1. Mn3RhSe6 [R3], (01-12) surface, ending in Se over Se and 2 Mn and, on the other side, ending in 2 Se over MnRh: r2SCAN meta-GGA average surface energy 0.45 J/m^2, mean direction-averaged surface stress (tensile positive) 0.9 N/m
2. HfNi2Pt(001) [P4/mmm], terminated by 2 Ni, with HfPt beneath and, on the other side, HfPt-terminated, with 2 Ni beneath: r2SCAN meta-GGA average surface energy 2.44 J/m^2, mean direction-averaged surface stress (tensile positive) 2.6 N/m